Dy2SiO4Se in Pbcm, #57 was studied in r2SCAN meta-GGA, where its unit-cell volume (Z = 4) equals 447.0 Å³ and its volume per atom equals 13.97 Å³.
TiVC2 in R-3m, #166 was studied in DFT (PBE), where its unit cell volume (hexagonal axes) equals 114.4 Å³, its number of formula units Z equals 3 and its volume per atom equals 9.533 Å³.
Within revPBE+D3(BJ), TlPI4 in Cmmm is found to have a cell volume V (Z = 2) of 473.4 Å³.
Within revTPSS, β-CdTeO3 in Pnma, #62 is found to have a conventional cell volume of 1193 Å³ and a number of formula units Z of 16.
FeBiO3 in Pm-3m, #221 was studied in PET-OMat-S (machine-learned potential), where its unit-cell volume (5 atoms) equals 61.05 Å³.
Hg2Cd3S4Se in R3m, #160 was studied in Stillinger-Weber (force field), where its volume of the unit cell (hexagonal axes) equals 765.7 Å³, its number of atoms in the cell equals 30 and its volume per atom equals 25.52 Å³.
Li2Hf3ON4 in Immm was studied in r2SCAN meta-GGA, where its unit-cell volume equals 219.2 Å³ and its number of formula units Z equals 2.
CuScSe2 in P3m1, #156 was studied in r2SCAN+SOC, where its cell volume V (4 atoms) equals 98.82 Å³.
CdSc2Te4 in Fd-3m was studied in r2SCAN+rVV10, where its conventional cell volume equals 1777 Å³ and its number of formula units Z equals 8.
MgZn4O5 in I-4, #82 was studied in DFT-LDA, where its conventional cell volume equals 228.2 Å³ and its number of formula units Z equals 2.
Mg2HgZnSe4 in Pmm2 was studied in r2SCAN meta-GGA, where its unit cell volume equals 208.7 Å³ and its number of atoms in the cell equals 8.
Within r2SCAN meta-GGA, In4P3Sb in Amm2, #38 is found to have a unit cell volume of 447.7 Å³ and a number of atoms in the cell of 16.